r²SCAN gives Sc₂RuIn₃ in P6₃/mmc a hull distance of 131 meV/atom, an atomisation energy per atom of 3.96 eV per atom, a N(E_F) of 0.55 per eV per atom, a bare Sommerfeld coefficient of 7.80 mJ/(mol K²) and a ρ of 7.17 g/cm³.
PBEsol+DMFT predicts that WMo₂O₆ in P4₂/mnm has a Sommerfeld constant of 11.160 mJ/(mol K²).
r²SCAN predicts that ZrCuSn2 in P4/nmm has a C_V,m at 50 K of 38.0 J/(mol K), a C_V,m at 100 K of 73.2 J/(mol K), a C_V,m at 200 K of 92.0 J/(mol K), a C_V,m at 298 K of 96.0 J/(mol K), a C_V,m at 600 K of 98.8 J/(mol K) and a C_V,m at 1000 K of 99.6 J/(mol K).
r²SCAN+U predicts that TbFeO3 in Pnma has a C_V,m at 50 K of 15.0 J/(mol K), a C_V,m at 100 K of 40.0 J/(mol K), a C_V,m at 200 K of 79.5 J/(mol K), a C_V,m at 298 K of 99.0 J/(mol K), a C_V,m at 600 K of 117.0 J/(mol K) and a C_V,m at 1000 K of 122.0 J/(mol K).
r²SCAN predicts that Cu₄ZnIn in F4̄3m has a hull distance of 72 meV/atom, an atomisation energy per atom of 3.24 eV per atom, a N(E_F) of 0.40 per eV per atom, a bare Sommerfeld coefficient of 5.70 mJ/(mol K²) and a ρ of 8.80 g/cm³.
PBEsol+DMFT gives Co₂AgCu in R3m a Sommerfeld constant of 48.80 mJ/(mol K²).
r²SCAN predicts that Hf3Ru in Immm has a hull distance of 61 meV/atom, an atomisation energy per atom of 6.72 eV per atom, a N(E_F) of 0.82 per eV per atom, a bare Sommerfeld coefficient of 7.76 mJ/(mol K²), a ρ of 13.59 g/cm³ and an E_form (SOC) of -0.377 eV per atom.
r²SCAN+rVV10 gives amorphous Si82P18 oxide (remark: a learned potential made the glass) a vibrational entropy S_vib at 300 K of 1.71 k_B per atom and a zero-point energy per atom of 105 meV/atom.